Calculated properties

With r2SCAN, we obtain for RbCrMo2O8 in P-3m1 a ρ_calc of 3.68 g/cm^3, an E_hull (compound itself excluded from the hull) of -23 meV atom⁻¹ and a cohesive energy of the solid of 5.44 eV per atom.

Calculations on CsCl-type TlI in Pm-3m with r2SCAN+rVV10 yield a ρ_calc of 7.50 g/cm^3, an E_hull (compound itself excluded from the hull) of 9 meV atom⁻¹ and a cohesive energy of the solid of 2.62 eV per atom. As measured, it has a density of 7.45 g/cm³ (cubic, calculated from unit cell) and a cohesive energy of 2.14 eV per atom (CsCl type).

With r2SCAN, we obtain for TiTc5 in P-62m a ρ_calc of 10.26 g/cm^3, a cohesive energy of the solid of 5.99 eV per atom and a Fermi-level density of states of 0.997 per eV per atom.

Calculations on anti-Ruddlesden-Popper Ba4Bi2O with r2SCAN+rVV10 yield a ρ_calc of 6.33 g/cm^3, an E_hull (compound itself excluded from the hull) of -60 meV atom⁻¹ and a cohesive energy of the solid of 4.13 eV per atom.